In₂AlP₃ (Imm2, orthorhombic) by r2SCANh => clamped-ion dielectric permittivity ε(∞) 8.25, frequency of the lowest Γ-point optical mode 73 1/cm, maximum zone-center phonon frequency with LO-TO splitting 453 1/cm